Computed values

Calculations on KHS [R3m] with GGA-PBEsol yield a unit cell volume (hexagonal axes) of 198.8 Å³ and a number of formula units Z of 3.

Calculations on Y3ScSi3 [Pnma] with r²SCAN yield a conventional cell volume of 1255 Å³, a number of formula units Z of 8 and a volume per atom of 22.41 Å³.

Calculations on LaNiSb [#216] with GGA-PBEsol yield a volume of the conventional unit cell of 277.7 Å³ and a number of atoms in the cell of 12.

With r²SCAN, we obtain for Ni6PtSb [Fm-3m] a unit cell volume of 393.9 Å³ and a number of formula units Z of 4.

Calculations on Ag3InGa2Se6 [I-4] with HSE yield a volume of the unit cell (Z = 4) of 1256 Å³.

Calculations on TaNb3In2C2 [#156] with r²SCAN yield a volume of the conventional unit cell of 126.0 Å³ and a number of formula units Z of 1.

Calculations on HfTiSi2O8 [#119] with GGA-PBEsol yield a unit cell volume of 245.4 Å³ and a number of formula units Z of 2.

With r²SCAN, we obtain for NaLiZnO2 [#156] a volume of the unit cell (Z = 1) of 53.54 Å³.

Calculations on Ti(SCN)2Cl2 [P21/c] with r²SCAN+D4 yield a cell volume V (18 atoms) of 365.9 Å³ and a volume per atom of 20.33 Å³.

Calculations on Mg5HgS6 [#156] with GGA-PBEsol yield a volume of the conventional unit cell of 276.5 Å³ and a number of atoms in the cell of 12.

With r²SCAN, we obtain for HfMoGe4 [C2/m] a unit-cell volume (Z = 2) of 196.8 Å³.

Calculations on SnSb2F8 [#12] with r²SCAN+rVV10 yield a unit cell volume (Z = 2) of 361.0 Å³ and a volume per atom of 16.41 Å³.